{"formula": "rhombohedral BaMg2In4Ga", "sg": "#166", "xc": "r2SCAN", "barium electric field gradient (Vzz) [×10²¹ V/m²]": -3.33, "Ba-site field-gradient asymmetry parameter": 0.00, "magnitude of the Ba quadrupole coupling constant [MHz]": 19.0, "highest ν_NQR(Ba) [MHz]": 9.50, "magnesium electric field gradient (Vzz) [×10²¹ V/m²]": 0.34, "Mg-site field-gradient asymmetry parameter": 0.00}
{"formula": "Ba2SnGe3", "sg": "Fmmm", "xc": "r2SCAN", "interband part of Im ε(ω) at a photon energy of 0.5 eV": 43, "interband part of Im ε(ω) at a photon energy of 0.75 eV": 33, "interband part of Im ε(ω) at a photon energy of 1 eV": 19, "interband part of Im ε(ω) at a photon energy of 1.25 eV": 13, "interband part of Im ε(ω) at a photon energy of 1.5 eV": 11, "interband part of Im ε(ω) at a photon energy of 2 eV": 9.3}
{"formula": "triclinic MgGa2TeSe3", "sg": "#1", "xc": "r2SCAN and r2SCAN+rVV10", "low-frequency dielectric constant": 9.2}
{"formula": "Ag3Ga2Al6", "sg": "R-3m", "case": "neutral Ga interstitial, 44-atom cell, from the pure elements", "xc": "PBEsol", "remark": "doubtful", "formation energy [eV]": 2.02}
{"formula": "triclinic K3Gd(C2O4)3·3H2O", "sg": "#2", "xc": "r2SCAN+rVV10", "effective density of states at the valence band edge at 300 K [cm^-3]": 8.3e+20, "energy separation to the next valence band of the same spin [eV]": 0.00, "splitting between the highest spin-up and highest spin-down valence states [eV]": 0.00}
{"formula": "tetragonal CrSiSe2F", "sg": "#123", "xc": "r2SCAN", "magnetic moment per atom [Bohr magnetons per atom]": 0.00}
{"formula": "Mo2GaC MAX phase", "sg": "P63/mmc", "case": "-1% biaxial strain in the (0001) plane", "xc": "r2SCAN", "remark": "without LO-TO splitting", "highest optical phonon frequency at Γ [1/cm]": 629}
{"formula": "Rb2BaPt2(CN)8", "sg": "P4/mmm", "xc": "r2SCAN", "formation energy relative to the convex hull [meV per atom]": 39, "cohesive energy (E_coh) [eV/atom]": 5.72, "ρ [g cm⁻³]": 3.53, "energy of formation including the spin-orbit interaction [eV/atom]": -0.280}
{"formula": "tetragonal Pd5InTe", "sg": "#123", "xc": "r2SCAN", "average QTAIM charge of Pd [e]": -0.22, "average QTAIM charge of In [e]": 0.84, "average QTAIM charge of Te [e]": 0.26}
{"formula": "rhombohedral Ti3IrSe8", "sg": "#166", "xc": "r2SCAN+rVV10", "absorption cross section per particle volume (C_abs/V) for a small sphere immersed in water, 400 to 700 nm [μm²/μm³]": 12, "absorption cross section per particle volume (C_abs/V) for a small sphere immersed in water, 700 to 1350 nm [μm²/μm³]": 6.0}
{"formula": "Ni3P", "sg": "I-4", "xc": "r2SCAN+D3", "incompressibility [GPa]": 228, "observed": "bulk modulus = 195 GPa (schreibersite, 298 K, isothermal, third-order Birch-Murnaghan fit, powder and single-crystal data, synchrotron XRD compression)"}
{"formula": "CdGeAsP", "sg": "Cc", "xc": "r2SCAN shifted to the HSE06 gap", "refractive index at 589 nm in a direction 13° from the a axis": 4.20, "b-axis refractive index at 589 nm": 4.23, "n at 589 nm along the indicatrix axis 24° from the crystallographic c axis": 4.39}
{"formula": "hexagonal GdFe4B", "sg": "#191", "xc": "r2SCAN+DMFT at 600 K with a fixed double counting", "DMFT luminous transmittance of a 10 nm thick metallic film [%]": 22, "paramagnetic gap from the DMFT optics calculation [eV]": 0.0, "DMFT optical spectral weight below 0.5 eV relative to band theory [%]": 86, "α_DMFT(λ = 5000 nm) [per μm]": 29.2, "DMFT reflectance at 5000 nm [%]": 84, "solar-weighted absorptance of a smooth, flat surface from dynamical mean-field theory [%]": 36.1}
{"formula": "tetragonal PbTiO3 (1 1 1) surface", "sg": "#99", "xc": "r2SCAN", "surface energy per unit area [J m-2]": 0.92}
{"formula": "rhombohedral BiNi2ScO6", "sg": "#146", "xc": "r2SCAN", "incompressibility [GPa]": 172}
{"formula": "orthorhombic Ca2In2O5 (1 0 0) surface", "sg": "#62", "xc": "r2SCAN", "surface energy per unit area [J m-2]": 1.37}
{"formula": "ErOF", "sg": "R-3m", "xc": "r2SCAN", "vibrational free energy at 50 K [meV per atom]": 55, "vibrational free energy at 100 K [meV per atom]": 53, "vibrational free energy at 200 K [meV per atom]": 42, "vibrational free energy at 298 K [meV per atom]": 23, "vibrational free energy at 600 K [meV per atom]": -74, "vibrational free energy at 1000 K [meV per atom]": -260}
{"formula": "monoclinic FeCoSi2", "sg": "#4", "xc": "r2SCAN", "μ_0M_s [T]": 0.28, "spin polarization of the density of states at the Fermi level [%]": -43}
{"formula": "tetragonal LiEu2H4", "sg": "#139", "xc": "r2SCAN", "NN Li–H separation [angstrom]": 1.87, "NN Eu–H separation [angstrom]": 2.43}
{"formula": "HfV3C2N2", "sg": "Pmmm", "xc": "PET-MAD-S 1.6 (machine-learned potential)", "remark": "without LO-TO splitting", "highest optical phonon frequency at Γ [1/cm]": 719}
{"formula": "orthorhombic MgSe2", "sg": "#58", "xc": "HSE06", "computed electronic band gap [eV]": 2.01}
{"formula": "orthorhombic ScMg2Al", "sg": "#63", "xc": "r2SCAN", "NN Sc–Al separation [angstrom]": 2.96, "dNN(Mg–Mg) [angstrom]": 2.98}
{"formula": "Ni4MgSb", "sg": "C2/m", "case": "on the lattice of Ni4ZnSb", "xc": "PBEsol", "computed electronic band gap [eV]": 0.00}
{"formula": "hexagonal Sc3PdPt2In3", "sg": "#189", "xc": "r2SCAN", "real permittivity ε′ at 633 nm": 2.6, "imaginary part of the dielectric function at 633 nm": 27}